Computed values

Compound  Case  Theory  Remark  Result
amorphous Si$_{33.33}$O$_{66.67}$  germanium substitutional on silicon, avg. over sites  HSE06  this method missed its lab check; a learned potential made the glass; HSE06 spreads holes too much in silica  vertical charge transition level above the VBM, charge +1 to 0 1.15 eV; E$_{c}$ − E$_{vert}$(+1→0) 6.35 eV; vertical charge transition level above the VBM, charge -1 to 0 3.98 eV; E$_{c}$ − E$_{vert}$(-1→0) 3.51 eV; vertical charge transition level above the VBM, charge -2 to -1 4.43 eV; E$_{c}$ − E$_{vert}$(-2→-1) 3.06 eV
amorphous Al$_{25}$Hf$_{12.5}$O$_{62.5}$  carbon in an interstitial position, avg. over sites  HSE06  this method missed its lab check; a learned potential made the glass  vertical charge transition level above the VBM, charge +3 to +4 0.38 eV; E$_{c}$ − E$_{vert}$(+3→+4) 5.35 eV; vertical charge transition level above the VBM, charge +3 to +2 4.66 eV; E$_{c}$ − E$_{vert}$(+3→+2) 1.07 eV; vertical charge transition level above the VBM, charge +2 to +1 5.43 eV; E$_{c}$ − E$_{vert}$(+2→+1) 0.30 eV
amorphous Al2O3  interstitial Ag, mean over sites  HSE06  this method missed its lab check; a learned potential made the glass; only 2 of 6 sites gave a value  vertical charge transition level above the VBM, charge +1 to 0 5.10 eV; E$_{c}$ − E$_{vert}$(+1→0) 0.38 eV
amorphous La$_{20}$Al$_{20}$O$_{60}$  arsenic substitutional on oxygen, avg. over sites  HSE06  this method missed its lab check; a learned potential made the glass  vertical charge transition level above the VBM, charge -1 to 0 1.84 eV; E$_{c}$ − E$_{vert}$(-1→0) 3.43 eV
amorphous Zr2Al2O7  Cl on O's site, mean over sites  HSE06  this method missed its lab check; a learned potential made the glass; only 1 of 6 sites gave a value  vertical charge transition level above the VBM, charge +1 to 0 5.55 eV; E$_{c}$ − E$_{vert}$(+1→0) -0.01 eV; vertical charge transition level above the VBM, charge 0 to +1 2.86 eV; E$_{c}$ − E$_{vert}$(0→+1) 2.68 eV; vertical charge transition level above the VBM, charge -1 to 0 3.79 eV; E$_{c}$ − E$_{vert}$(-1→0) 1.75 eV
amorphous Si3N4  Mg on Si's site, mean over sites  HSE06  this method missed its lab check in oxides; a learned potential made the glass  vertical charge transition level above the VBM, charge -1 to -2 2.04 eV; E$_{c}$ − E$_{vert}$(-1→-2) 2.19 eV